DFT results

formula & symmetry & functional & result \\
\hline
tetragonal RhCuAl$_4$ & I422 & PET-OMAD-S (machine-learned potential) & cell volume V 178.2 Å³; number of formula units Z 2 \\
rhombohedral Al$_5$P$_2$Sb$_3$ & R3m & PET-OMat-S+D3(BJ) (machine-learned potential) & unit cell volume (hexagonal axes) 759.9 Å³; number of formula units Z 3 \\